DFT results

## GdRuO4 (P-1)
r2SCAN results
modulus of rigidity: 68.7 GPa
E: 181 GPa
Poisson's coefficient ν: 0.32
density: 7.27 g/cm3
bulk modulus of elasticity: 160 GPa
universal anisotropy index A^U: 0.91

## tetragonal ZrTiCu4 (P4/mmm)
r2SCAN results
modulus of rigidity: 36.1 GPa
E: 99.7 GPa
Poisson's coefficient ν: 0.38
density: 7.66 g/cm3
bulk modulus of elasticity: 142 GPa
universal anisotropy index A^U: 15

## triclinic Ni2CoTi3(PO4)6 (P1)
r2SCAN+U results
modulus of rigidity: 61.5 GPa
E: 161 GPa
Poisson's coefficient ν: 0.31
density: 3.43 g/cm3
bulk modulus of elasticity: 140 GPa
universal anisotropy index A^U: 0.07

## monoclinic Ca3(PO4)2 (P2_1/c)
r2SCAN results
modulus of rigidity: 32 GPa
E: 84 GPa
expt.: Young's modulus = 87.1 GPa (α, ceramic, 298 K, sintered at 1500 C, about 88% dense, ultrasonic velocity)

## tetragonal Ba2RhAuN (P4/mmm)
r2SCAN+rVV10 results
modulus of rigidity: 31.1 GPa
E: 81.1 GPa
Poisson's coefficient ν: 0.30
density: 7.99 g/cm3
bulk modulus of elasticity: 64.1 GPa
universal anisotropy index A^U: 2.4

## FeNiIrZn (I-4m2)
r2SCAN results
modulus of rigidity: 63.9 GPa
E: 174 GPa
Poisson's coefficient ν: 0.36
density: 12.2 g/cm3
bulk modulus of elasticity: 207 GPa
universal anisotropy index A^U: 6.4

## BaAl2Si2 (Pnma)
r2SCAN+rVV10 results
modulus of rigidity: 42 GPa
E: 103 GPa

## tetragonal Ba2RhZnN (P4/mmm)
r2SCAN+rVV10 results
modulus of rigidity: 29.0 GPa
E: 75.1 GPa
Poisson's coefficient ν: 0.30
density: 6.11 g/cm3
bulk modulus of elasticity: 55.8 GPa
universal anisotropy index A^U: 3.2

## hexagonal BaAl(BO3)F2 (P-62c)
r2SCAN results
modulus of rigidity: 43.0 GPa
E: 109 GPa
Poisson's coefficient ν: 0.27
density: 4.47 g/cm3
bulk modulus of elasticity: 74.4 GPa
universal anisotropy index A^U: 0.23

## monoclinic CrCoP2 (P2_1/m)
r2SCAN results
modulus of rigidity: 87.7 GPa
E: 213 GPa
Poisson's coefficient ν: 0.22
density: 5.55 g/cm3
bulk modulus of elasticity: 124 GPa
universal anisotropy index A^U: 0.41

## orthorhombic Hg2ZnSe3 (Imm2)
r2SCAN results
modulus of rigidity: 18 GPa
E: 48 GPa

## tetragonal MgZr4N5 (I4/m)
r2SCAN results
modulus of rigidity: 168 GPa
E: 409 GPa

## tetragonal La5PtTe4 (I4/mmm)
r2SCAN+rVV10 results
modulus of rigidity: 28.4 GPa
E: 73.6 GPa
Poisson's coefficient ν: 0.30
density: 7.13 g/cm3
bulk modulus of elasticity: 59.8 GPa
universal anisotropy index A^U: 2.4

## monoclinic La2NiPtN (P2_1/m)
r2SCAN results
modulus of rigidity: 23.8 GPa
E: 66.2 GPa
Poisson's coefficient ν: 0.39
density: 8.99 g/cm3
bulk modulus of elasticity: 99.4 GPa
universal anisotropy index A^U: 0.73

## cubic La6Mg23C (Fm-3m)
r2SCAN results
modulus of rigidity: 23.9 GPa
E: 60.0 GPa
Poisson's coefficient ν: 0.25
density: 3.03 g/cm3
bulk modulus of elasticity: 40.6 GPa
universal anisotropy index A^U: 0.65

## orthorhombic YScAu (Pnma)
r2SCAN results
modulus of rigidity: 29.8 GPa
E: 79.6 GPa
Poisson's coefficient ν: 0.34
density: 7.70 g/cm3
bulk modulus of elasticity: 81.2 GPa
universal anisotropy index A^U: 1.3

## perovskite PrRuO3
r2SCAN results
modulus of rigidity: 63.7 GPa
E: 173 GPa
Poisson's coefficient ν: 0.35
density: 7.75 g/cm3
bulk modulus of elasticity: 194 GPa
universal anisotropy index A^U: 0.86

## orthorhombic Ca5Mg3 (Cmmm)
r2SCAN results
modulus of rigidity: 11.9 GPa
E: 30.5 GPa
Poisson's coefficient ν: 0.28
density: 1.66 g/cm3
bulk modulus of elasticity: 22.9 GPa
universal anisotropy index A^U: 3.9

## C14 W2Ni3Si
r2SCAN results
modulus of rigidity: 160 GPa
E: 405 GPa
Poisson's coefficient ν: 0.27
density: 13.2 g/cm3
bulk modulus of elasticity: 287 GPa
universal anisotropy index A^U: 0.02

## rhombohedral Ba4In3 (R-3)
r2SCAN results
modulus of rigidity: 9.1 GPa
E: 24.0 GPa
Poisson's coefficient ν: 0.32
density: 5.24 g/cm3
bulk modulus of elasticity: 21.9 GPa
universal anisotropy index A^U: 1.8

## La4AgSiN (Cmcm)
r2SCAN results
modulus of rigidity: 25.2 GPa
E: 66.7 GPa
Poisson's coefficient ν: 0.32
density: 6.02 g/cm3
bulk modulus of elasticity: 63.4 GPa
universal anisotropy index A^U: 0.91

## dolomite-type SrSn(BO3)2 (R-3)
r2SCAN+rVV10 results
modulus of rigidity: 53 GPa
E: 140 GPa

## Cu2F3 (Imm2)
r2SCAN results
modulus of rigidity: 13.2 GPa
E: 35.4 GPa
Poisson's coefficient ν: 0.35
density: 4.95 g/cm3
bulk modulus of elasticity: 37.3 GPa
universal anisotropy index A^U: 2.8

## tetragonal Ti4Ni15Si (P4/m)
r2SCAN results
modulus of rigidity: 111 GPa
E: 284 GPa